First-principles data

Crystal & Space group & Theory & Remark & Result \\
\hline
LuRu2GeSi & Fmm2 & AM05 & - & unit-cell volume 329.1 Å³; number of atoms in the cell 20; volume per atom 16.45 Å³ \\
KLuHgF6 & P-6 & r2SCAN meta-GGA & - & unit-cell volume (9 atoms) 119.2 Å³ \\
lead mercury zinc selenide (Pb2HgZn2Se5) & R3m & GGA-PBEsol & - & unit-cell volume (hexagonal axes, Z = 3) 865.0 Å³ \\
W-Ag compound WAg & Pmma & GGA-PBE & - & unit-cell volume 66.63 Å³; number of formula units Z 2 \\
Ca-La-Sc compound Ca2LaSc & P4mm & PET-OMat-S (machine-learned potential) & - & unit-cell volume 144.6 Å³; number of formula units Z 1 \\
lanthanum gold selenide (LaAuSe2) & Pnnm & GGA-PBEsol & - & unit-cell volume 218.0 Å³; number of atoms in the cell 8 \\
In2H2O2SeS & Pm & r2SCAN meta-GGA & - & unit-cell volume 132.1 Å³; number of atoms in the cell 8 \\
Y-Co-Ni-Al compound Y4Co2NiAl16 & P4/mmm & GGA-PBE & - & unit-cell volume (23 atoms) 405.9 Å³ \\
RhSb3 (rhodium triantimonide) & Im-3 & rVV10 & - & unit-cell volume (32 atoms) 851.8 Å³ \\
KCoP2O7 & P21/c & r²SCAN+U & - & unit-cell volume 572.9 Å³; number of formula units Z 4; volume per atom 13.02 Å³ \\
FeB-type titanium monoboride & - & r2SCAN meta-GGA & - & unit-cell volume (Z = 4) 85.01 Å³ \\
SrZr2CN2 & P-3m1 & r2SCAN meta-GGA & - & unit-cell volume 84.48 Å³; number of atoms in the cell 6 \\
Ta-Mo-Ir-Co compound TaMoIr3Co3 & Pm & MACE-MPA-0 (machine-learned potential) & - & unit-cell volume 107.8 Å³; number of formula units Z 1 \\
Hf-In compound HfIn & Pm-3m & GGA-PBE & - & unit-cell volume 44.09 Å³; number of atoms in the cell 2 \\
copper zinc gallium sulfide (CuZn2GaS4) & I-42m & GGA-PBEsol & - & unit-cell volume (16 atoms) 299.7 Å³ \\
Ni-Pd compound NiPd & R-3m & GGA-PBEsol & - & unit-cell volume (hexagonal axes, 12 atoms) 152.4 Å³ \\
YAlO3 & R-3c & CHGNet 0.3.0 (machine-learned potential) & - & unit-cell volume (hexagonal axes, 30 atoms) 311.8 Å³; volume per atom 10.39 Å³ \\
Tl3ScF6 & Fm-3m & r2SCAN meta-GGA & - & unit-cell volume 780.8 Å³; number of formula units Z 4 \\
Zr4CO & P2/m & GGA-PBEsol & - & unit-cell volume (6 atoms) 97.24 Å³ \\
TaFeIr2 & I-4m2 & HSE06 hybrid DFT & not the ground state & unit-cell volume (Z = 2) 117.2 Å³; volume per atom 14.65 Å³ \\
magnesium zinc oxide (Mg2ZnO3) & P-3m1 & MACE-MPA-0 (machine-learned potential) & - & unit-cell volume 117.8 Å³; number of atoms in the cell 12 \\
K2AgSbBr6 & Fm-3m & r2SCAN meta-GGA & - & unit-cell volume 1378 Å³; number of formula units Z 4 \\
Pd4Te3S5 & R3 & GGA-PBE & - & unit-cell volume (hexagonal axes) 737.9 Å³; number of formula units Z 3; volume per atom 20.50 Å³ \\
Cu2GaAlO4 & P-3m1 & GGA-PBE & - & unit-cell volume 86.38 Å³; number of formula units Z 1 \\
Na3YSb2Te6 & C2/m & r²SCAN+rVV10 & - & unit-cell volume 748.6 Å³; number of formula units Z 2; volume per atom 31.19 Å³ \\
L12 ZrAl3 & Pm-3m & optB88-vdW & - & unit-cell volume (4 atoms) 69.18 Å³ \\
MgHg7SSe7 & P3m1 & r2SCAN meta-GGA & doubtful: two programs disagree under PBEsol & unit-cell volume (16 atoms) 459.5 Å³; volume per atom 28.72 Å³ \\
sodium indium chromium sulfide (NaInCr4S8) & F-43m & r2SCAN meta-GGA & - & unit-cell volume (Z = 4) 1105 Å³ \\
copper magnesium chloride (Cu2MgCl4) & Aem2 & BEEF-vdW & doubtful: this method may have relaxed the cell to another structure than the given one & unit-cell volume (Z = 4) 688.9 Å³ \\
Rb2CaH2Cl2 & P4/mmm & PBE+D3(BJ) & - & unit-cell volume 192.4 Å³; number of atoms in the cell 7 \\
BaHgSe2 & Pmc21 & revTPSS & - & unit-cell volume (Z = 4) 501.9 Å³ \\
Ta-Nb-W-Ru compound TaNbWRu3 & P4mm & r2SCAN meta-GGA & - & unit-cell volume 93.66 Å³; number of formula units Z 1 \\